Computed values

Crystal & Symmetry & Functional & Result \\
\hline
C$_8$H$_{14}$F$_2$O$_5$ & P$\bar{1}$, #2 & r²SCAN+rVV10 & bulk modulus 16 GPa \\
AgInHfTe$_3$ (silver indium hafnium telluride) & Cmcm, #63 & r²SCAN+rVV10 shifted to the HSE06 gap & refractive index at 589 nm (along a) 4.09; refractive index at 589 nm (along b) 4.33; refractive index at 589 nm (along c) 4.86 \\